| crystal | theory | ratio of POP to total scattering rate for holes in the pristine crystal at T = 600 K [%] | AMSET p-type PF_best/PF_worst at 600 K and the optimal doping for the best axis | peak thermoelectric power factor (PF) for holes along the most favorable axis calculated with AMSET at 600 K [μW/(cm K²)] | hole conductivity σ<sub>p</sub> from AMSET (10¹⁹ holes/cm³, 600 K) [S/cm] | AMSET-calculated mobility at 600 K for a hole concentration of 10¹⁹ cm⁻³ [cm2/V·s] |
|---|---|---|---|---|---|---|
| antiperovskite Ca<sub>3</sub>BiN | AMSET without the carriers' screening of phonons (r2SCAN's bands fitted to HSE06's, with spin-orbit coupling) | 99 | 1.0 | 6.7 | 138 | 86 |